Task: estimate the r2SCAN meta-GGA result for Pd4Hf3 (R-3).
Answer: unit cell volume (hexagonal axes, Z = 6) 739.6 Å³

Q: What does r2SCAN meta-GGA give for Mn5FeIr3 (Cmcm)?
A: The unit cell volume is 490.7 Å³ and the number of formula units Z is 4.

Task: estimate the N12 result for Ir2NbTi3 (Cmmm).
Answer: unit cell volume (Z = 2) 180.7 Å³

Task: estimate the GGA-PBEsol result for Pb3Ni4Hf4Si (P-43m).
Answer: unit cell volume 218.4 Å³ and number of formula units Z 1

Q: What does r2SCAN meta-GGA give for MnCaO4 (I41/a)?
A: The unit cell volume is 292.8 Å³ and the number of atoms in the cell is 24.

Task: estimate the GGA-PBE result for Tl2LiFeF6 (P-3m1).
Answer: unit cell volume 163.8 Å³ and number of formula units Z 1

Q: What does HISS give for Pb4SnS3Se2 (Imm2)?
A: The unit cell volume is 541.6 Å³ and the number of formula units Z is 2.

Q: What does r2SCAN+D3(BJ)-ATM give for Sn2CO6 (C222)?
A: The unit cell volume (Z = 2) is 292.7 Å³.